Calculated properties

| crystal | space group | system | method | remark | result |
|---|---|---|---|---|---|
| LaMg4Pd | Pmma | - | r2SCAN | - | bare conduction-electron plasma energy Ep 3.30 eV; lowest principal unscreened plasma frequency 2.70 eV; lowest plasmon excitation energy 10.57 eV; plasmonic FOM (−Re ε/Im ε) at 633 nm 0.72; absorptance averaged over the solar spectrum in the opaque limit 33 %; visible transmittance T_vis at a film thickness of 10 nm 29 % |
| cubic ZnTe (zinc telluride) | #216 | Zr substitutional on Zn, at the allowed chemical potentials that minimize its formation energy | r²SCAN+rVV10 with HSE06 band edges | further charges may be stable | formation energy at the VBM for charge state +2 0.32 eV; formation energy at the VBM for charge state +1 1.00 eV; formation energy at the VBM for charge state 0 2.32 eV; formation energy at the VBM for charge state -1 4.63 eV; formation energy at the VBM for charge state -2 6.91 eV; formation energy at the VBM for charge state -3 9.50 eV |
| stannite Cu2ZnSiS4 | I-42m | holes | r²SCAN with spin–orbit coupling | - | Seebeck coefficient (1e+18 cm⁻³ doping, 600 K) 702 μV/K; Seebeck coefficient (1e+19 cm⁻³ doping, 600 K) 504 μV/K; Seebeck coefficient (1e+20 cm⁻³ doping, 600 K) 313 μV/K; Seebeck coefficient (1e+21 cm⁻³ doping, 600 K) 160 μV/K |
| monoclinic TiNi2S3 | #11 | - | r²SCAN+rVV10 | - | average Bader volume of Ni 11.5 Å³; average Bader volume of Ti 9.1 Å³; average Bader volume of S 23.0 Å³ |
| AlScCl6 | - | two-dimensional (2D) nanosheet, biaxial in-plane strain ε = +1.5% | PBEsol | - | electron effective mass 1.62 m0 |
| cubic PbSr3Po3Te | #221 | - | r²SCAN+rVV10 | - | computed Eg 1.36 eV |
| orthorhombic ordered CoBr1.5Cl0.5 | #25 | - | HSE06 | - | computed minimum direct band gap 3.82 eV |
| SnWO4 | Pnna | - | r2SCAN | - | electron occupation of the 5s subshell per tin atom 1.7; centroid of the occupied Sn 5s PDOS (E_VBM = 0) -3.61 eV; electron occupation of the 5p subshell per tin atom 1.0; centroid of the occupied Sn 5p PDOS (E_VBM = 0) -3.47 eV; electron occupation of the 5d subshell per tungsten atom 3.1; centroid of the occupied W 5d PDOS (E_VBM = 0) -5.66 eV |
| orthorhombic GaRuZn | #47 | - | HSE06 | - | lowest zone-centre optic mode frequency (negative when imaginary) 117.0 cm⁻¹ |
| orthorhombic SnGa3Sc4 | #25 | - | r2SCAN | - | absorptive part of the interband relative permittivity at 3 eV 10; absorptive part of the interband relative permittivity at 5 eV 13 |
| orthorhombic Pd2Se3 | #63 | two-dimensional (2D) nanosheet, thickness 1 layer | r²SCAN+D3(BJ) | - | energy of cleavage 0.38 J m⁻² |
| cubic Ge3As4 | #220 | - | PET-OMat-S (machine-learned potential) | - | formation enthalpy 0.17 eV per atom |
| tetragonal Rh5Nb4As5 | #82 | - | r2SCAN | - | unit-cell parameter a 9.310 Å; c lattice constant 5.960 Å |
| orthorhombic Ta3CP | #63 | - | r2SCAN | - | reflectance (λ = 450 nm) 49 %; reflectance (λ = 550 nm) 48 %; reflectance (λ = 633 nm) 51 %; reflectance (λ = 650 nm) 53 % |
| hexagonal NiMg5 | #189 | neutral Mg on the Ni site, cell size N_atoms = 36 | r2SCAN | - | average outward movement of the atoms coordinating the defect site 0.102 Å; maximum change in position of a host atom 0.138 Å |
| Zr3V3SiAs2 | P-62m | - | PBEsol | - | single-crystal elastic constant C13 121.4 GPa; single-crystal elastic constant C33 246.2 GPa; single-crystal elastic constant C44 121.2 GPa; largest atomic spin magnetic moment 0.882 μB; Hill-averaged Poisson ratio 0.268; polycrystalline P-wave velocity 6.423 km/s |
| hexagonal AlRhNb | #194 | - | r2SCAN | - | Nb 4d PDOS at EF (states/eV/Nb atom) 0.76; Rh 4d PDOS at EF (states/eV/Rh atom) 0.35; Al 3p PDOS at EF (states/eV/Al atom) 0.11 |
| tetragonal Ag3Zr2 | #129 | - | HSE06 | - | density of states within about 0.2 eV of the Fermi energy 0.505 states/eV per atom |
| triclinic VSc2ZnO6 | #1 | - | r²SCAN+U | - | Curie point 8.7 K; MFA critical temperature Tc 11 K; Weiss temperature 11 K; bandwidth of spin-wave excitations 8.8 meV; stiffness constant D in the magnon dispersion E = Dq² 27 meV Å²; exchange stiffness parameter 0.10 pJ/m |
| Dy3Ag4Sn4 | Immm | - | r2SCAN | - | lightness (L*) 75; a* (CIELAB colour) 1; yellowness (b*) -2; CIELAB chroma C* 2 |
| orthorhombic ordered Mg0.75Hg0.25S | #31 | Li substitutional on Hg | r²SCAN with HSE06 band edges | - | zero-phonon line energy E_ZPL for capture of an electron by the defect with charge 0 2.27 eV; lattice relaxation energy for electron capture by the 0 charge state 0.88 eV; mean phonon energy Eph for capture of an electron by the 0 charge state 29 meV; lower bound on the Huang–Rhys factor S for electron capture in charge state 0 29.8; classical barrier height Eb for radiationless electron capture at defect charge 0 0.55 eV; photoluminescence peak energy for radiative recombination of a conduction-band electron with the defect in charge state 0 1.39 eV |
| orthorhombic Zn5Ir2La | #71 | - | r2SCAN | - | mean atomic volume 17.9 Å³/atom |
| triclinic Hg2NaCl5 | #1 | - | r²SCAN+rVV10 shifted to the HSE06 gap | - | n∞ 1.82; electronic part of the relative permittivity (εel) 3.32; refractive index at 589 nm 1.86; zero-frequency electronic birefringence Δn(0) 0.202; Δn(589 nm) 0.223; Abbe no. 27 |
| MgGaAlS4 | I-4 | at 300 K | r2SCAN | - | κL along a 10 W/(m·K); κ_lat (b axis) 10 W/(m·K); lattice part of the thermal conductivity along c 14 W/(m·K) |